At the DFT-r2SCAN level, the (100) surface plane of Ti$_{4}$CO (space group I4$_{1}$md, No. 109) shows a surface energy of 2.43 J/m^2.

According to DFT-r2SCAN, SrIr$_{6}$Ge$_{3}$Si (space group P-6m2, No. 187) has a ⟨q$_{Bader}$⟩(Sr) of 1.37 e, a ⟨q$_{Bader}$⟩(Ir) of -0.68 e, a ⟨q$_{Bader}$⟩(Ge) of 0.40 e and a ⟨q$_{Bader}$⟩(Si) of 1.53 e.